SrCo2In9 (P6/mmm, hexagonal)
functional: PBEsol
unit cell volume (12 atoms): 271.6 Å³

SnO (Pmn21, orthorhombic)
functional: LDA
remark: doubtful: it relaxed to a cell whose proportions differ from the given one's by over 8%
unit cell volume (Z = 2): 68.17 Å³
volume per atom: 17.04 Å³

C13H15N3O8 (P-1, triclinic)
functional: r2SCAN+rVV10
unit cell volume: 692.6 Å³
number of formula units Z: 2

TlHgInBr5Cl (P1, triclinic)
functional: LDA
remark: doubtful: it relaxed to a cell whose proportions differ from the given one's by over 8%
unit cell volume (9 atoms): 272.3 Å³
volume per atom: 30.25 Å³

ordered Sn0.1Ge0.3Si0.6 (I-4m2, tetragonal)
functional: HSE06
unit cell volume: 443.2 Å³
number of atoms in the cell: 20
volume per atom: 22.16 Å³

Ho3PtNi2Si3 (P-62m, hexagonal)
functional: PBE
unit cell volume (9 atoms): 155.8 Å³
volume per atom: 17.31 Å³

In(NO3)3 (R-3c, rhombohedral)
functional: HSE06
unit cell volume (hexagonal axes): 1388 Å³
number of atoms in the cell: 78

Rb2Ag2HfTe4 (C2/m, monoclinic)
functional: PBEsol
unit cell volume (18 atoms): 549.7 Å³

Ag5AuO4 (C2/m, monoclinic)
functional: SevenNet-l3i5 (machine-learned potential)
remark: doubtful: it relaxed to a cell whose proportions differ from the given one's by over 8%
unit cell volume: 362.2 Å³
number of atoms in the cell: 20

Ba2MoWO6 (Fm-3m)
functional: PBEsol
remark: doubtful
unit cell volume: 520.3 Å³
number of atoms in the cell: 40

Ca6Mg2P (Fm-3m)
functional: r²SCAN
unit cell volume: 1283 Å³
number of formula units Z: 4
volume per atom: 35.63 Å³

RbAuH2I4 (I222)
functional: PBEsol
unit cell volume: 522.6 Å³
number of formula units Z: 2
volume per atom: 32.66 Å³

LaCu2InO5 (P1, triclinic)
functional: r²SCAN
unit cell volume (72 atoms): 972.7 Å³

Mg8Te3Se5 (Cm)
functional: rVV10
unit cell volume: 945.6 Å³
number of formula units Z: 2
volume per atom: 29.55 Å³

GeSbTe3 (C2/m)
functional: PBEsol
unit cell volume (20 atoms): 577.2 Å³

C6H5BrN2 (P-1)
functional: HSE06+D3
unit cell volume: 350.8 Å³
number of atoms in the cell: 28

Ir3RuO8 (Immm, orthorhombic)
functional: vdW-DF3-opt2
unit cell volume: 256.5 Å³
number of atoms in the cell: 24

Rb2CO3 (P21/c, monoclinic)
functional: r2SCAN+D4
unit cell volume (24 atoms): 423.6 Å³

Pt4Al (I4/m, tetragonal)
functional: PET-OMat-S (machine-learned potential)
unit cell volume (10 atoms): 153.4 Å³

Fe2SeTe (P-6m2, hexagonal)
functional: PBEsol
unit cell volume: 64.69 Å³
number of formula units Z: 1
volume per atom: 16.17 Å³

TaMo5 (P2/m, monoclinic)
functional: r2SCAN+SOC
unit cell volume (6 atoms): 95.84 Å³
volume per atom: 15.97 Å³

LaIn2Sb2 (Cmcm)
functional: r2SCAN+rVV10
unit cell volume (20 atoms): 581.2 Å³
volume per atom: 29.06 Å³

ordered CsIn0.5Ga0.5F3 (Fm-3m, cubic)
functional: r2SCAN+rVV10
unit cell volume (40 atoms): 738.8 Å³

Ta9N4 (R-3m, rhombohedral)
functional: r²SCAN
unit cell volume (hexagonal axes): 1072 Å³
number of atoms in the cell: 78

RbOsCl6 (R-3, rhombohedral)
functional: r2SCAN+rVV10
unit cell volume (hexagonal axes): 620.4 Å³
number of atoms in the cell: 24

W
functional: PET-MAD-S 1.6 (machine-learned potential)
unit cell volume (2 atoms): 31.87 Å³

BaEu2PtO5 (P4/mbm)
functional: r²SCAN
unit cell volume (18 atoms): 265.0 Å³
volume per atom: 14.72 Å³

Cs3ScF6 (P21/c, monoclinic)
functional: r²SCAN
unit cell volume: 442.4 Å³
number of atoms in the cell: 20

ordered PbSi1.5Ge2.5 (I-4m2, tetragonal)
functional: MACE-MPA-0 (machine-learned potential)
unit cell volume: 504.9 Å³
number of atoms in the cell: 20

Pd2Pt2Zn (Immm, orthorhombic)
functional: r²SCAN
unit cell volume (10 atoms): 147.5 Å³

CaTi2Au3 (P4/mmm, tetragonal)
functional: r²SCAN
remark: doubtful
unit cell volume (Z = 1): 114.9 Å³
volume per atom: 19.15 Å³

BiOS (I4/mmm, tetragonal)
functional: rev-vdW-DF2
unit cell volume (12 atoms): 227.9 Å³